According to DFT (r2SCAN), β′-TaRu has a scattering efficiency of the strongest Raman line of 0 ×10⁻⁹ per cm per sr and a total Raman scattering efficiency of 0 ×10⁻⁹ per cm per sr.